We ran r²SCAN+rVV10 on amorphous Al47Hf36La17 oxide (remark: a learned potential made the glass) and found that its vibrational entropy (300 K) is 2.20 k_B per atom and its E_ZPE is 75.2 meV per atom. We ran r²SCAN+rVV10 on amorphous C52Si34H14 at 2.204 g/cm³ (remark: a learned potential made the glass) and found that its vibrational entropy (300 K) is 1.103 k_B per atom and its E_ZPE is 134 meV per atom. We ran r²SCAN on amorphous Fe68Co19B13 (remark: a learned potential made the glass; some cells are partly ordered) and found that its vibrational entropy (300 K) is 3.19 k_B per atom and its E_ZPE is 44.5 meV per atom. When amorphous Hf85Ta9Si6 oxide is calculated with r²SCAN+rVV10 (remark: a learned potential made the glass), the vibrational entropy (300 K) is 2.41 k_B per atom and the E_ZPE is 70.0 meV per atom. We ran r²SCAN+rVV10 on amorphous 70In2O3·30Ga2O3 (remark: a learned potential made the glass) and found that its vibrational entropy (300 K) is 2.61 k_B per atom and its E_ZPE is 63.1 meV per atom. When amorphous 64.5SiO2-35.5Na2O (mol%) is calculated with r²SCAN+rVV10 (remark: a learned potential made the glass; the cells have voids), the vibrational entropy (300 K) is 2.29 k_B per atom and the E_ZPE is 82.9 meV per atom. We ran r²SCAN+rVV10 on amorphous As40Te50Se10 (remark: a learned potential made the glass) and found that its vibrational entropy (300 K) is 5.57 k_B per atom and its E_ZPE is 21.4 meV per atom. When amorphous Ta85W15 oxide is calculated with r²SCAN+rVV10 (remark: a learned potential made the glass), the vibrational entropy (300 K) is 2.50 k_B per atom and the E_ZPE is 72.0 meV per atom. When amorphous Si0.9Mg0.1O1.478N0.281 is calculated with r²SCAN+rVV10 (remark: a learned potential made the glass), the vibrational entropy (300 K) is 1.59 k_B per atom and the E_ZPE is 104 meV per atom. We ran r²SCAN+rVV10 on amorphous As42Te23Se35 (remark: a learned potential made the glass) and found that its vibrational entropy (300 K) is 5.26 k_B per atom and its E_ZPE is 24.0 meV per atom. When amorphous As15Se85 is calculated with r²SCAN+rVV10 (remark: a learned potential made the glass), the vibrational entropy (300 K) is 5.29 k_B per atom and the E_ZPE is 24.8 meV per atom. When amorphous Ti42Zr22N36 is calculated with r²SCAN (remark: a learned potential made the glass), the vibrational entropy (300 K) is 2.63 k_B per atom and the E_ZPE is 57.4 meV per atom. We ran r²SCAN+rVV10 on amorphous 50SiO2·50TeO2 (remark: a learned potential made the glass) and found that its vibrational entropy (300 K) is 2.30 k_B per atom and its E_ZPE is 82.7 meV per atom. When amorphous Ca70Zr20Mg5P5 is calculated with r²SCAN (remark: a learned potential made the glass; the alloy has partly unmixed), the vibrational entropy (300 K) is 4.91 k_B per atom and the E_ZPE is 23.6 meV per atom. When amorphous Fe79P21 is calculated with r²SCAN (remark: a learned potential made the glass), the vibrational entropy (300 K) is 3.40 k_B per atom and the E_ZPE is 40.1 meV per atom. When amorphous Si21Sb13Te66 is calculated with r²SCAN+rVV10 (remark: a learned potential made the glass), the vibrational entropy (300 K) is 5.38 k_B per atom and the E_ZPE is 25.7 meV per atom. We ran r²SCAN+rVV10 on amorphous Hf50Si40Nb10 oxide (remark: a learned potential made the glass) and found that its vibrational entropy (300 K) is 2.14 k_B per atom and its E_ZPE is 82.5 meV per atom. When amorphous Ti44La22Si20Hf14 oxide is calculated with r²SCAN+rVV10 (remark: a learned potential made the glass), the vibrational entropy (300 K) is 2.25 k_B per atom and the E_ZPE is 75.6 meV per atom. We ran r²SCAN+rVV10 on amorphous 43.7SiO2·41.4ZrO2·14.9La2O3 (remark: a learned potential made the glass) and found that its vibrational entropy (300 K) is 2.24 k_B per atom and its E_ZPE is 78.4 meV per atom. When amorphous 20.3PbO-5.2Bi2O3-4.9Al2O3-69.6SiO2 (mol%) is calculated with r²SCAN+rVV10 (remark: a learned potential made the glass), the vibrational entropy (300 K) is 2.24 k_B per atom and the E_ZPE is 89.5 meV per atom. We ran r²SCAN+rVV10 on amorphous 34.2Ta2O5·65.8TiO2 (remark: a learned potential made the glass) and found that its vibrational entropy (300 K) is 2.26 k_B per atom and its E_ZPE is 73.3 meV per atom. When amorphous Ta51Al31Zr18 oxide is calculated with r²SCAN+rVV10 (remark: a learned potential made the glass), the vibrational entropy (300 K) is 2.19 k_B per atom and the E_ZPE is 76.4 meV per atom. We ran r²SCAN+rVV10 on amorphous 69.8ZrO2·26HfO2·4.2Ta2O5 (remark: a learned potential made the glass) and found that its vibrational entropy (300 K) is 2.33 k_B per atom and its E_ZPE is 68.3 meV per atom. We ran r²SCAN+rVV10 on amorphous 57B2O3·35Li2O·8Al2O3 (remark: a learned potential made the glass) and found that its vibrational entropy (300 K) is 1.62 k_B per atom and its E_ZPE is 113 meV per atom.